Computed values

DFT-r2SCAN run on B₄NTi₃ in R-3m, spin-orbit: if heavy finished: electrical resistivity due to phonon scattering at room temperature in the direction of highest conductivity (r²SCAN plus any spin-orbit coupling correction) = 17.65 μΩ cm, ρ_max/ρ_min over directions (r2SCAN, SOC-corrected where applicable) = 1.38, phonon contribution to the resistivity at 77 K from Ziman's formula with the r2SCAN functional and any spin-orbit coupling (SOC) correction = 1.05 μΩ cm, phonon-limited (1/ρ)(dρ/dT) at room temperature = 0.482 % per K, electron Drude lifetime τD at room temperature from r2SCAN, with spin–orbit correction if any = 10.1 fs, r²SCAN intraband plasma frequency with spin-orbit coupling correction, if any = 4.73 eV
DFT-r2SCAN run on Zr8O3N2 in C2/m finished: electrical resistivity due to phonon scattering at room temperature in the direction of highest conductivity (r²SCAN plus any spin-orbit coupling correction) = 83.78 μΩ cm
DFT-r2SCAN run on N₅Sc₄Ti in I4/m, spin-orbit: if heavy finished: electrical resistivity due to phonon scattering at room temperature in the direction of highest conductivity (r²SCAN plus any spin-orbit coupling correction) = 20.49 μΩ cm, ρ_max/ρ_min over directions (r2SCAN, SOC-corrected where applicable) = 1.11, phonon contribution to the resistivity at 77 K from Ziman's formula with the r2SCAN functional and any spin-orbit coupling (SOC) correction = 1.23 μΩ cm, phonon-limited (1/ρ)(dρ/dT) at room temperature = 0.485 % per K, electron Drude lifetime τD at room temperature from r2SCAN, with spin–orbit correction if any = 14.2 fs, r²SCAN intraband plasma frequency with spin-orbit coupling correction, if any = 4.03 eV